Calculated properties

r2SCAN predicts that calcium magnesium palladium germanide (CaMgPd2Ge2) (P-3m1) has a magnitude of CQ(Mg) of 5.43 MHz, a highest NQR transition frequency for Mg of 1.63 MHz, a Vzz(Pd) of 3.54 ×10²¹ V/m², an electric field gradient asymmetry η at the palladium nucleus of 0.00, a magnitude of CQ(Pd) of 56.4 MHz and a highest NQR transition frequency for Pd of 16.9 MHz.